1. V3CrMn2 (P4/mmm, no. 123): DFT-r2SCAN (remark: may be wrong, to judge by measurements) magnetic ordering (Curie) temperature 2330 K, T_MF 3290 K, Curie-Weiss temperature θ_CW -7350 K, spin-wave bandwidth 947 meV
2. Nb4VO12 (P1, no. 1): r²SCAN+U magnetic ordering (Curie) temperature 1.0 K, T_MF 1.8 K, Curie-Weiss temperature θ_CW 1.8 K, spin-wave bandwidth 2.0 meV, spin-wave stiffness coefficient 3.6 meV Å², exchange stiffness A 0.01 pJ/m
3. Sr2RuTaO6 (Fm-3m, no. 225): DFT-r2SCAN magnetic ordering (Curie) temperature 348 K, T_MF 453 K, Curie-Weiss temperature θ_CW 453 K, spin-wave bandwidth 327 meV
4. Tl3TiBr6 (P21/c, no. 14): r²SCAN+U+rVV10 magnetic ordering (Curie) temperature 1.7 K, T_MF 2.2 K, Curie-Weiss temperature θ_CW 2.2 K, spin-wave bandwidth 1.9 meV, spin-wave stiffness coefficient 11 meV Å², exchange stiffness A 0.01 pJ/m